crystal  symmetry  case  method  result
tetragonal RbMg4Sb3  P4/mmm  -  DFT-PBEsol  average volume per atom 30.4 Å3/atom
tetragonal MgNi2AuN  P4/mmm  Sn dopant on a Mg site (Sn_Mg), 1 in every 6 substituted  DFT-r2SCAN  a 3.816 Å; cell parameter along the c axis 4.224 Å; avg. dopant–NN distance (2 neighbors) 2.236 Å; relative change in mean atomic volume 2.400 %